DFT results

r2SCAN shifted to the HSE06 gap predicts that Mg2SnGeP4 in I-4 has an index of refraction at 589 nm for light polarized perpendicular to the c-axis of 3.19 and an index of refraction along c at a wavelength of 589 nm of 3.29.
HSE06 predicts that a defect pair of Zr incorporated on the Sc sublattice and Zr incorporated on the Sc sublattice in cubic Sc2O3 has a pairing energy (Zr_Sc^{+} + Zr_Sc^{+} → (Zr_Sc-Zr_Sc)^{2+}, positive if bound) of -0.27 eV, a pairing energy (Zr_Sc^{-} + Zr_Sc^{+} → (Zr_Sc-Zr_Sc)^{0}, positive if bound) of 0.69 eV, a pairing energy (Zr_Sc^{-} + Zr_Sc^{0} → (Zr_Sc-Zr_Sc)^{-}, positive if bound) of 0.42 eV and a pairing energy (Zr_Sc^{-} + Zr_Sc^{-} → (Zr_Sc-Zr_Sc)^{2-}, positive if bound) of 0.00 eV.
HSE06 predicts that Si2BC2P in Cmc21 has a calculated minimum direct energy gap of 2.43 eV.
PBEsol+D3(BJ) predicts that HgCdMgSe3 in C2221 (remark: doubtful: this method may have relaxed the cell to another structure than the given one) has a CBM effective mass of 0.11 mₑ.
r2SCAN gives a-SiO2 with a niobium trialuminide metal gate (remark: a learned potential made the glass) an effective metal work function of 3.860 eV, a workfunction of the detached gate metal of 4.217 eV and a work of separation W_sep without relaxation of 0.555 J/m2.
GW (G0W0@HSE06) gives InScY2O6 in R-3 a calculated smallest valence-to-conduction band gap at the same k-point of 6.456 eV and a median of the energy distribution of optical transitions of 10.47 eV.
PBEsol gives CsK2Nb3O9 in P3m1 an ε∞ (isotropic average) of 5.399, a directionally averaged lattice thermal conductivity κL at room temperature of 4.704 W/(m K), a κph(300 K) perpendicular to the c axis of 5.012 W/(m K), a lattice thermal conductivity κL along c at room temperature of 4.087 W/(m K), a directionally averaged lattice thermal conductivity at room temperature without isotope scattering of 4.713 W/(m K) and a direction-averaged n(0) of 2.324.
r2SCAN+rVV10 gives Ag2RbCsBrCl3 in Cm (remark: doubtful: it includes the strain energy of another functional's geometry) an E_f of -1.43 eV/atom.
r2SCAN+rVV10 predicts that TcKCl3 in C2/c has a calculated band gap of 2.06 eV.
HSE06 predicts that a Te vacancy defect in CuLaTeS in P21/c (remark: further charges may be stable) has a (2+/0) CTL above the VBM of 0.84 eV and a (2+/0) CTL below the CBM of 0.22 eV.
BEEF-vdW predicts that zinc-blende GaN has a lattice constant a of 4.565 Å. As measured, it has a = 4.5 Å (zincblende, 298 K).
r2SCAN+U+rVV10 predicts that Tl2CdMnCl6 in R-3 has an E_above_hull of 25 meV/atom, a density ρ of 5.09 g/cm3 and a ΔEf with SOC of -1.333 eV/atom.
MACE-MPA-0 (machine-learned potential) gives Sc4BiTe2Se in I4/mmm an E_f of -1.11 eV/atom.
r2SCAN+rVV10 with HSE06 band edges predicts that monoclinic Cu6Sn5(100) deposited on titanium dioxide (101) (I41/amd) (remark: this method failed a lab check: a barrier's change between two metals on one substrate) has an electron barrier height of 0.228 eV and a hole barrier height of 3.36 eV.
PBEsol gives SnGe4S5 in Immm (using the SnGe4Se5 cell parameters) a calculated band gap of 0.00 eV.
r2SCAN gives IrFe3Hf4 in Pmmm a density of states at the Fermi energy including spin-orbit interaction of 0.43 per eV per atom and a cohesive energy with SOC of 5.93 eV/atom.